[r2SCAN with HSE06 band edges] Ba3Sc(CO3)F7 [Cmcm], O vacancy, site 8g at 0.1 0.59 0.25 (remark: further charges may be stable): ε(2-/-) − Ev = 6.86 eV, Ec − ε(2-/-) = 0.29 eV
[r2SCAN+rVV10 with HSE06 band edges] tetragonal AgGaSe2(110) contacted by cubic V3Si(110) (remark: this method failed a lab check: a barrier's change between two metals on one substrate): ΦBn = 0.42 eV, ΦBp = 0.97 eV
[hybrid DFT (HSE06)] C14H10BrNO2 [P-1]: computed direct gap Eg^dir = 4.76 eV, computed band gap in the presence of spin-orbit coupling = 4.54 eV
[DFT (r2SCAN)] AgGaS0.208Se1.792 [I-42d, no. 122], randomly substituted solid solution: heat of mixing = 1.9 meV/atom, mixing enthalpy interaction parameter = 0.040 eV per shared site, mass per unit volume = 5.52 g/cm3, relative volume deviation from Vegard's law = -0.1 %
[r2SCAN, for the best-conducting or the mean polarisation] Ti2TaAlC2 [P63/mmc, no. 194] (remark: above a zero of ε1 at 0.80 eV that is too damped to count): first plasmon energy Ep (best-conducting or mean polarisation) = 18.35 eV
[DFT (r2SCAN)] NdNi2Bi2 [P4/nmm, no. 129]: 400–700 nm absorption cross section per volume of a sphere in water in the small-particle limit = 17 μm²/μm³, 700–1350 nm absorption cross section per volume of a sphere in water in the small-particle limit = 6.4 μm²/μm³
[DFT (r2SCAN)] HgZnGe2As4 [I-4, no. 82], (110) slab: γ_surf = 0.58 J/m²
[hybrid DFT (HSE06)] MgCd3Zn2Se6 [P3m1, no. 156], +0.8% biaxial strain in the (11-20) plane: lowest zone-center optical phonon frequency (negative if imaginary) = 24.51 1/cm
[r2SCAN+rVV10] Sr6N2Te3 [R-3c, no. 167], at 600 K: phonon frequency below which 50% of the heat is carried = 38 1/cm, phonon frequency below which 90% of the heat is carried = 138 1/cm
[r2SCAN shifted to the HSE06 gap] Ag2HgO2 [P43212, no. 96]: RI (long-wavelength limit) = 2.59, electronic dielectric constant = 6.72, refractive index at 589 nm = 2.92, birefringence in the long-wavelength limit = 0.190, birefringence at 589 nm = 0.202, absorption threshold for vertical transitions at α = 1 μm⁻¹ = 2.14 eV
[r2SCAN+U, with independent particles] ScV2O4 [I41/amd, no. 141]: film k at 365 nm = 0.43, thin-film refractive index (n) at λ = 365 nm = 2.38
[r2SCAN+rVV10] Rb2HfBrCl5 [I4mm]: average phonon frequency of the Rb atoms = 58 1/cm, average phonon frequency of the Hf atoms = 121 1/cm, average phonon frequency of the Br atoms = 109 1/cm, average phonon frequency of the Cl atoms = 164 1/cm
[r2SCAN with HSE06 band edges] crystalline Mo3AlN4 electrode on amorphous HfSiO4 (remark: a learned potential made the glass; doubtful): ΦBp = 4.684 eV
[DFT (r2SCAN)] Ti3Pt2Zn2 [Cmmm] (remark: metallic, and in good metals electrons carry most of the heat): ratio of bulk to shear moduli (K/G) = 1.96, longitudinal sound velocity = 5.14 km s⁻¹, transverse speed of sound = 2.84 km s⁻¹, average sound velocity = 3.16 km s⁻¹, T_Debye = 381 K, κ_min = 0.99 W/(m·K)
[DFT (r2SCAN)] Ni3Sn2 [Pnma, no. 62], (001) slab, outermost layer Sn, subsurface 3 Ni: γ_surf = 1.32 J/m²
[r2SCAN+rVV10] K5AgBr6 [C2/m, no. 12]: effective mass of holes in the [10−1] direction = 6.1 m₀, effective mass of holes in the [101] direction = 14 m₀
[r2SCAN+U] GdTi2O5 [Pbam, no. 55]: elastic stiffness constant C44 = 80.9 GPa, elastic stiffness constant C55 = 79.2 GPa, elastic stiffness constant C66 = 70.9 GPa
[DFT (r2SCAN)] LiNbO3-type ZnSnO3 [R3c]: mass per unit volume = 6.84 g/cm3, decomposition energy (negative if stable) = 32 meV/atom, E_coh per atom = 4.36 eV/atom
[r2SCAN+D3(BJ)] C2HgN2 [I-42d], at 4 GPa: orientationally averaged effective hole mass (harmonic average) = 2.416 m₀
[DFT (PBEsol)] CaIn2Te4 [I422, no. 97], -3% biaxial strain in the (001) plane: volume per atom = 30.9 A^3/atom
[hybrid DFT (HSE06)] Sc5HfCu4 [P4/mmm, no. 123]: average DOS within approximately ±0.2 eV of the Fermi level = 0.645 states/eV per atom
[DFT (r2SCAN)] BaBON [P21/c, no. 14]: hole mass 13° off the c-axis = 1.7 m₀, b-axis hole effective mass = 4.7 m₀, hole effective mass at 13° from the a* axis = 6.9 m₀
[DFT (r2SCAN)] PtAgTlH6 [P312, no. 149]: heat of formation = 0.01 eV/atom
[DFT (r2SCAN)] Y2Pt5Ga4 [Fmmm, no. 69]: Fermi-level density of states g(EF) in the presence of SOC = 0.41 per eV per atom